Calculated properties

Compound, Space group, Method, Density of states at the Fermi level [per eV per atom]
LaYTe6, Amm2, r2SCAN+rVV10, 0.20
Sr4PdPt, I4_1/amd, r2SCAN, 0.14
Ca2ScPt7Si3, I-4m2, r2SCAN, 0.24
Sc6IrAu5, Cmmm, r2SCAN, 0.58